Calculated properties

PBEsol+SOC gives FeNiZn4Cd2 (space group P4/mmm) (remark: another spin order may be lower) a total spin moment of 2.17 μB/formula unit. r2SCAN+rVV10 predicts that CuNbCO5 (space group Pbca) has a total spin moment per formula unit of 0.00 μB. B3LYP predicts that tetragonal FeTe (space group P4/nmm) (remark: in its own antiferromagnetic order) has a net magnetic moment of 0.00 μB/formula unit. r2SCAN+rVV10 predicts that sodium hydrosulfide (space group R3m, rhombohedral) has a total spin moment of 0.00 μB per formula unit. PBEsol+SOC predicts that Fe$_{3}$NiB$_{2}$ (space group Fmm2, orthorhombic) has a magnetic moment of 6.18 μB per formula unit. r²SCAN gives thallium selenate (space group Pnma, orthorhombic) a total magnetic moment of 0.00 μB per formula unit. r2SCAN+rVV10 gives CsCl-type RbBr (space group Pm-3m) a total spin moment of 0.00 μB per formula unit. PBE+U gives CsKCo$_{2}$F$_{8}$ (space group P4/nmm, tetragonal) a total magnetic moment per formula unit of 0.00 μB. GGA-PBEsol predicts that CrRh6Sn (space group P4/mmm) (remark: another spin order may be lower) has a magnetic moment per formula unit of 0.61 μB. r2SCAN+rVV10 gives Rb$_{5}$I$_{4}$Br (space group P$\bar{6}$m2, hexagonal) a net magnetic moment of 0.00 μB per formula unit. GGA-PBEsol gives SrCo$_{2}$O$_{3}$ (space group Cmmm, orthorhombic) (remark: doubtful; another spin order may be lower) a total spin moment per formula unit of 2.68 μB. rev-vdW-DF2 predicts that CdI2-type titanium dichloride has a magnetic moment per formula unit of 0.00 μB. r²SCAN predicts that RbNaTe (space group Pbca) has a magnetic moment per formula unit of 0.00 μB. r2SCAN0 gives LuYCl$_{6}$ (space group Amm2, orthorhombic) a magnetic moment per formula unit of 0.00 μB. r2SCAN+rVV10 gives wurtzite lithium bromide (space group P6$_{3}$mc, hexagonal) a magnetic moment of 0.00 μB/formula unit. r²SCAN gives FeV$_{2}$S$_{6}$ (space group C2/m, monoclinic) a total magnetic moment of 0.00 μB per formula unit. HSEsol gives Mg$_{16}$Cd$_{7}$GeTe$_{8}$Se$_{16}$ (space group Pm, monoclinic) a magnetic moment per formula unit of 0.00 μB. r²SCAN predicts that Ti$_{3}$V$_{3}$Sb$_{2}$ (space group Pmm2, orthorhombic) has a net magnetic moment of 0.00 μB/formula unit. r2SCAN+rVV10 gives K$_{5}$NaHg$_{3}$PbSn$_{2}$ (space group C2/m, monoclinic) a total magnetic moment of 0.00 μB per formula unit. HSE predicts that Zr$_{3}$GeO$_{8}$ (space group I$\bar{4}$2m, tetragonal) has a magnetic moment of 0.00 μB per formula unit. r²SCAN predicts that ZrTaIr$_{2}$GeSb (space group P$\bar{4}$m2, tetragonal) has a net moment per formula unit of 0.00 μB. r²SCAN gives RaRhCuH6 (space group Cmcm) a magnetic moment of 0.00 μB/formula unit. PBEsol+SOC gives Nd$_{2}$MnO$_{4}$ (space group I4/mmm, tetragonal) (remark: another spin order may be lower) a total spin moment of 9.02 μB per formula unit. r²SCAN predicts that RbHfTa$_{16}$Bi$_{2}$ (space group P4mm, tetragonal) has a magnetic moment of 0.00 μB per formula unit.